Simulation summary

tetragonal Sc6Zr2Ti in P4_2/mnm
functional: DFT (r2SCAN)
states at the Fermi level: 1.12 per eV per atom

tetragonal Ti5NbCo4 in P4/mmm
functional: DFT (r2SCAN)
states at the Fermi level: 0.66 per eV per atom

monoclinic La3FeAu in C2/m
functional: DFT (r2SCAN)
states at the Fermi level: 0.89 per eV per atom

PtPSe4 in C2/m
functional: r²SCAN+rVV10
states at the Fermi level: 0.43 per eV per atom

trigonal Fe10Al6B in P-31m
functional: DFT (r2SCAN)
states at the Fermi level: 0.54 per eV per atom

Hf4InC2S in P-6m2
functional: DFT (r2SCAN)
states at the Fermi level: 0.18 per eV per atom

Au7GaGe2 in Cmmm
functional: DFT (r2SCAN)
states at the Fermi level: 0.33 per eV per atom

monoclinic Mn2AgAu8 in C2/m
functional: DFT (r2SCAN)
states at the Fermi level: 0.32 per eV per atom

CrAg2Au8 in P-1
functional: DFT (r2SCAN)
states at the Fermi level: 0.29 per eV per atom

cubic RuIrGaAl in F-43m
functional: DFT (r2SCAN)
states at the Fermi level: 0.25 per eV per atom

IrPt2Ge4 in C2/m
functional: DFT (r2SCAN)
states at the Fermi level: 0.23 per eV per atom

tetragonal TiPt7 in I4/mmm
functional: DFT (r2SCAN)
states at the Fermi level: 0.86 per eV per atom

La3MgIn in Cmcm
functional: DFT (r2SCAN)
states at the Fermi level: 0.72 per eV per atom

orthorhombic NbPdP in Pnma
functional: DFT (r2SCAN)
states at the Fermi level: 0.24 per eV per atom

monoclinic Ti4Ta3Nb4 in C2/m
functional: DFT (r2SCAN)
states at the Fermi level: 1.38 per eV per atom

orthorhombic Y8InAl2 in Immm
functional: DFT (r2SCAN)
states at the Fermi level: 0.73 per eV per atom